[MACE-MPA-0 (machine-learned potential)] Mo4 V5 in No. 139: conventional cell volume = 261.4 Å³, number of atoms in the cell = 18
[r²SCAN] epsilon-FeSi in P213: volume of the unit cell (8 atoms) = 87.68 Å³
[PBE] Au1 Bi1 Hg2 in No. 216: unit cell volume (16 atoms) = 394.4 Å³, volume per atom = 24.65 Å³
[r²SCAN] Al1 F9 Sc2 in No. 164: cell volume V = 175.8 Å³, number of formula units Z = 1, volume per atom = 14.65 Å³